DFT results

Within DFT (r2SCAN), UBeAcN3 (No. 11) is found to have a theoretical band gap E_g of 0.0 eV.